DFT results

- zirconium titanium selenide ZrTiSe4 (space group #65): MACE-MPA-0 (machine-learned potential) volume of the conventional unit cell 304.1 Å³, number of atoms in the cell 12
- 1T-TaS2: vdW-DF-cx unit cell volume 56.22 Å³, number of atoms in the cell 3
- MgAl2Te4 (space group R-3m): rev-vdW-DF2 unit cell volume (hexagonal axes) 655.4 Å³, number of atoms in the cell 21, volume per atom 31.21 Å³
- Cr2N (space group P-31m): rev-vdW-DF2 volume of the unit cell (Z = 3) 85.77 Å³
- Mg4As2O (space group #139): LDA unit cell volume (14 atoms) 222.3 Å³
- Ta3VPt4 (space group Fmm2): HSEsol unit cell volume (32 atoms) 492.9 Å³, volume per atom 15.40 Å³
- FeNi14Sb (space group P4/mmm): r²SCAN unit cell volume (Z = 1) 178.2 Å³
- WAg (space group Cmmm): LDA volume of the conventional unit cell (Z = 2) 62.95 Å³
- Tm-Al compound TmAl (space group #57): r²SCAN conventional cell volume (Z = 8) 357.6 Å³
- Ba2Sr2Zn4Si3Ge (space group #107): LDA volume of the unit cell 548.6 Å³, number of formula units Z 2
- calcium scandium silicide CaSc2Si2 (space group #62): r²SCAN unit cell volume (20 atoms) 458.6 Å³, volume per atom 22.93 Å³
- sodium lithium hydride NaLi3H4 (space group #221): PBEsol volume of the unit cell 76.67 Å³, number of atoms in the cell 8, volume per atom 9.584 Å³